First-principles data

Q: What does r²SCAN give for cubic Sc3InO in Pm-3m?
A: The occupation n_3d per Sc atom is 1.8, the occupied Sc 3d band center relative to the Fermi level is -2.18 eV, the occupation n_5s per In atom is 1.2, the occupied In 5s band center relative to the Fermi level is -6.60 eV, the occupation n_5p per In atom is 2.8 and the occupied In 5p band center relative to the Fermi level is -2.47 eV.